DFT results

## (112)-oriented intermetallic Ti$_3$W$_5$Ru$_2$ surface in P4/mmm, no. 123
r²SCAN results
work function: 4.44 eV

## amorphous Si67Zr18Al15 oxide
r2SCAN+rVV10 results
remark: a learned potential made the glass; this method failed its lab check; its conductivities tend to be low
Allen-Feldman thermal conductivity (600 K): 0.964 W/(m K)

## ZnHg2SSe2 in Cmc21
r²SCAN results
density: 7.046 g/cm³
mean distance to the nearest neighbour: 2.457 Å
lattice constant a: 12.60 Å
lattice constant b: 7.229 Å
lattice constant c: 6.798 Å
mean distance from the Zn site to its 4 nearest neighbours: 2.401 Å

## intermetallic CoAg$_6$Sn in Pmmm, no. 47
r²SCAN results
volume: 17.2 Å³/atom

## intermetallic Ti$_2$CoCu in P4/mmm, no. 123
r²SCAN results
field gradient Vzz (Ti): 0.96 ×10²¹ V/m²
field gradient's asymmetry (Ti): 0.47
quadrupole coupling size (Ti): 5.75 MHz
highest NQR line (Ti): 1.20 MHz
field gradient Vzz (Co): -0.80 ×10²¹ V/m²
field gradient's asymmetry (Co): 0.00

## KCdMnCl$_6$ (potassium cadmium manganese chloride) in C2/c, no. 15
r2SCAN+U+rVV10 results
nearest neighbours (Mn–Cl): 2.32 Å
nearest neighbours (Cd–Cl): 2.52 Å
nearest neighbours (K–Cl): 3.05 Å

## C$_{13}$H$_{12}$ClNO in P2$_1$, no. 4
r2SCAN+rVV10 results
electron mass (at 8° from c): 1.8 m_e
electron mass (at 8° from the normal to the bc plane): 3.1 m_e
electron mass (along b): 35 m_e

## ScCoZn in Imma, -1% biaxial strain in the (100) plane
r²SCAN results
lattice constant a: 5.064 Å
lattice constant b: 5.116 Å
lattice constant c: 6.702 Å
density: 6.475 g/cm³
mean distance to the nearest neighbour: 2.551 Å
shortest distance from Co to its first shell of neighbours: 2.459 Å